r2SCAN+rVV10 predicts that amorphous Se0.83Ge0.09S0.08 (remark: a learned potential made the glass) has a mass density (ρ) of 4.005 g/cc, a modulus of elasticity in tension of 11.246 GPa, an average coordination number Z of 2.180, an average bond length of 2.345 Å and a formation energy per atom of 0.009 eV per atom. HSE06 predicts that RbCsGe2F6 (Pm) has a calculated density of 3.508 g/cc, an average nearest-neighbor distance of 2.075 Å, a lattice parameter a of 5.112 Å, a cell parameter along the b axis of 6.031 Å, a unit cell dimension c of 7.677 Å and a conventional-cell β of 107.2 deg. r2SCAN gives Bi2Ru (Pnnm) a calculated density of 11.94 g/cc, a cohesive energy of the solid of 3.54 eV per atom and an electronic DOS g(EF) of 0.077 per eV per atom. r2SCAN+rVV10 predicts that amorphous Se0.65Ge0.24Te0.11 (remark: a learned potential made the glass) has a mass density (ρ) of 4.34 g/cc.